Computed values

orthorhombic Ba3Li4Sb4 (space group Immm, orthorhombic); r²SCAN+rVV10; Ba 5d projected DOS at the Fermi level (states/eV per Ba atom): 0.076; Sb 5s projected DOS at the Fermi level (states/eV per Sb atom): 0.007; Sb 5p projected DOS at the Fermi level (states/eV per Sb atom): 0.10
AgC2S2O6F6 (space group P-1), sheet, 1 layer; r²SCAN+rVV10; cleavage energy: 0.15 J m⁻²
CeIn2GaCl6 (space group P21/c); r²SCAN+U; principal component of the electric field gradient at the indium site: 1.34 ×10²¹ V/m²; asymmetry parameter η of the In EFG tensor: 0.69; absolute value of the nuclear quadrupole coupling constant of indium: 25.0 MHz; highest pure quadrupole resonance frequency of indium: 4.00 MHz; principal component of the electric field gradient at the gallium site: 0.95 ×10²¹ V/m²; asymmetry parameter η of the Ga EFG tensor: 0.42
triclinic In2Y2Se3S3 (space group P1, triclinic); r²SCAN; heat of formation: -1.47 eV per atom
BiScS3 (space group P21/m), Sc vacancy, in the growth that favours it most; r²SCAN+rVV10 with HSE06 band edges (remark: further charges may be stable); formation energy at the VBM for charge state +3: 1.54 eV; formation energy at the VBM for charge state +2: 2.23 eV; formation energy at the VBM for charge state +1: 1.86 eV; formation energy at the VBM for charge state -1: 2.71 eV; formation energy at the VBM for charge state -3: 3.78 eV
B2Al3N3P2 (space group R3m); HSE; heat of formation: -0.51 eV per atom
hexagonal AgMgEr (space group P-62m, hexagonal); r²SCAN (remark: 4f moments left out); magnetic moment per atom: 0.00 Bohr magnetons per atom
CeCu6O8Br (space group Fm-3m); HSE; largest magnitude of the magnetisation integrated over one Cu-centred atomic sphere: 0.71 Bohr magnetons